{"formula": "Ag2B2SeS3", "sg": "No. 5", "case": "(20-1) surface plane, a half-occupied layer of Se termination above B", "xc": "r2SCAN meta-GGA", "surface energy γ [J/m2]": 0.37}
{"formula": "terbium platinum germanide Tb2Pt9Ge3", "sg": "No. 15", "case": "(010) surface plane", "xc": "r2SCAN meta-GGA", "surface energy γ [J/m2]": 1.49}
{"formula": "SrMg8Hg7Zn16S32", "sg": "No. 111", "case": "(211) surface plane", "xc": "r2SCAN meta-GGA", "remark": "perhaps lowered by a distortion", "surface energy γ [J/m2]": 0.62}
{"formula": "cesium palladium iodide Cs8PdI6", "sg": "No. 225", "case": "(100) surface plane", "xc": "r2SCAN+rVV10", "surface energy γ [J/m2]": 0.13}
{"formula": "Ag-Cu compound Ag3Cu", "sg": "No. 123", "case": "(110) surface plane, 6.0 Å thick film", "xc": "HSE06 hybrid DFT", "remark": "doubtful: it includes the strain energy of another functional's geometry", "surface energy γ [J/m2]": 0.94}
{"formula": "Tl2Sn2TeS4", "sg": "C2/c", "case": "(11-1) surface", "xc": "r2SCAN+rVV10", "surface energy γ [J/m2]": 0.34}
{"formula": "silver tin telluride Ag3Sn2Te4", "sg": "No. 15", "case": "(310) surface plane", "xc": "r2SCAN+rVV10", "remark": "perhaps lowered by a distortion", "surface energy γ [J/m2]": 0.44}
{"formula": "Sc2Au", "sg": "Pnma", "case": "(201) surface", "xc": "r2SCAN meta-GGA", "surface energy γ [J/m2]": 1.49}
{"formula": "zirconium tungsten nitride Zr15WN16", "sg": "No. 164", "case": "(20-21) surface plane", "xc": "r2SCAN meta-GGA", "surface energy γ [J/m2]": 2.07}
{"formula": "L10 VIr", "case": "(101) surface plane, 17.4 Å thick film", "xc": "r2SCAN+D3(BJ)-ATM", "remark": "doubtful: it includes the strain energy of another functional's geometry", "surface energy γ [J/m2]": 2.50}
{"formula": "hafnium arsenide Hf3As", "sg": "No. 15", "case": "(001) surface plane", "xc": "r2SCAN meta-GGA", "surface energy γ [J/m2]": 1.83}
{"formula": "hexagonal ScRuSi", "case": "(11-21) surface plane", "xc": "r2SCAN meta-GGA", "surface energy γ [J/m2]": 2.06}
{"formula": "magnesium vanadium oxide Mg3VO4", "sg": "No. 65", "case": "(201) surface plane, Mg3VO4 termination above Mg3VO4", "xc": "r2SCAN+U", "surface energy γ [J/m2]": 1.18}
{"formula": "thorium sulfide Th2S3", "sg": "No. 62", "case": "(101) surface plane", "xc": "r2SCAN meta-GGA", "surface energy γ [J/m2]": 0.74}
{"formula": "Cu2AuPSe4", "sg": "I-42m", "case": "(211) surface", "xc": "r2SCAN meta-GGA", "surface energy γ [J/m2]": 0.26}
{"formula": "Mn-Fe-Al compound Mn2Fe5Al", "sg": "No. 123", "case": "(112) surface plane", "xc": "r2SCAN meta-GGA", "surface energy γ [J/m2]": 2.21}
{"formula": "scheelite-type ScVO4", "case": "(001) surface plane, 13.2 Å thick film", "xc": "HSE06 hybrid DFT", "surface energy γ [J/m2]": 0.52}
{"formula": "titanium vanadium carbide TiV2C2", "sg": "No. 71", "case": "(103) surface plane", "xc": "r2SCAN meta-GGA", "surface energy γ [J/m2]": 2.28}
{"formula": "Zr2CN", "sg": "No. 123", "case": "(110) surface plane", "xc": "r2SCAN meta-GGA", "surface energy γ [J/m2]": 1.56}
{"formula": "Cs4Cl3Br", "sg": "No. 139", "case": "(100) surface plane, 10.5 Å thick film", "xc": "MACE-MPA-0 (machine-learned potential)", "surface energy γ [J/m2]": 0.12}
{"formula": "ruthenium silicide Ru3Si7", "sg": "No. 229", "case": "(111) surface plane", "xc": "r2SCAN meta-GGA", "surface energy γ [J/m2]": 1.29}
{"formula": "TaAu2", "sg": "P6/mmm", "case": "(21-31) surface", "xc": "r2SCAN+rVV10", "surface energy γ [J/m2]": 2.25}
{"formula": "titanium rhodium platinum nitride Ti13Rh4Pt15N6", "sg": "No. 221", "case": "(100) surface plane", "xc": "r2SCAN meta-GGA", "surface energy γ [J/m2]": 2.07}
{"formula": "P4O7", "sg": "No. 14", "case": "(101) surface plane", "xc": "r2SCAN+rVV10", "surface energy γ [J/m2]": 0.18}
{"formula": "Sn2GeSi", "sg": "No. 122", "case": "(211) surface plane", "xc": "r2SCAN meta-GGA", "surface energy γ [J/m2]": 0.95}
{"formula": "zirconium tantalum carbide Zr2TaC2", "sg": "No. 15", "case": "(010) surface plane, a half-occupied layer of Zr termination above a half-occupied layer of Zr and ZrC2", "xc": "r2SCAN meta-GGA", "surface energy γ [J/m2]": 2.56}
{"formula": "lithium tin sulfide Li2SnS3", "sg": "No. 15", "case": "(101) surface plane, Li2SnS3 termination above Li2SnS3", "xc": "r2SCAN meta-GGA", "surface energy γ [J/m2]": 0.35}
{"formula": "niobium manganese phosphide NbMn4P2", "sg": "No. 136", "case": "(001) surface plane, 7.2 Å thick film", "xc": "r2SCAN meta-GGA", "surface energy γ [J/m2]": 2.87}
{"formula": "calcium bismuth niobium oxide Ca2BiNbO6", "sg": "No. 14", "case": "(010) surface plane", "xc": "r2SCAN meta-GGA", "surface energy γ [J/m2]": 0.77}
{"formula": "BaLa4Si3O13", "sg": "No. 11", "case": "(010) surface plane", "xc": "r2SCAN meta-GGA", "remark": "may be polar", "surface energy γ [J/m2]": 1.75}
{"formula": "rubidium calcium chloride RbCaCl3", "sg": "No. 62", "case": "(001) surface plane", "xc": "r2SCAN+rVV10", "surface energy γ [J/m2]": 0.39}
{"formula": "Mo-Rh-Pt compound MoRh16Pt7", "sg": "No. 8", "case": "(010) surface plane", "xc": "r2SCAN meta-GGA", "surface energy γ [J/m2]": 2.51}